According to r²SCAN, Be$_{2}$SeTe (P$\bar{4}$m2) has a volume of the conventional unit cell of 79.65 Å³ and a number of formula units Z of 1. According to MS-PBEl, TaInF$_{6}$ (Fm$\bar{3}$m) has a unit cell volume (Z = 4) of 867.5 Å³.